* Hf (0001) [P63/mmc]/ZnTiO3 (0001) [R-3] interface: r2SCAN+rVV10 shortest distance across 2.12 Å, interface dipole 1.21 eV
* NbN (100) [Fm-3m]/InI (010) [Cmcm] interface: r2SCAN+rVV10 shortest distance across 3.07 Å, interface dipole 0.05 eV
* SrGa4 (112) [I4/mmm]/RuSb2 (010) [Pnnm] interface: r2SCAN+rVV10 shortest distance across 2.53 Å, interface dipole -0.893 eV
* CdSnAs2 (100) [I-42d]/GaSb (100) [F-43m] interface, lattice match 2: r2SCAN+rVV10 shortest distance across 2.44 Å
* Co2AlSi2 (01-11) [P-3m1]/BaTiO3 (100) [P4mm] interface: r2SCAN+rVV10 shortest distance across 1.72 Å, interface dipole 0.363 eV
* TiC (100) [Fm-3m]/GeS (100) [Pnma] interface: r2SCAN+rVV10 shortest distance across 2.72 Å, interface dipole 0.0675 eV
* Pn-3m SiC2N4(100) on I4/mmm Ba2ZrO4(001): r2SCAN+rVV10 shortest distance across 1.58 Å
* Ta (110) [Im-3m]/YGe3 (010) [Cmcm] interface: r2SCAN+rVV10 shortest distance across 2.66 Å